{"compound": "YSc6AlN8", "space_group": "Cmmm", "method": "r²SCAN", "conventional cell volume (Z = 2) [Å³]": 365.5}
{"compound": "Pd7Au", "space_group": "Fm-3m", "method": "GFN1-xTB (tight binding)", "conventional cell volume (32 atoms) [Å³]": 519.4}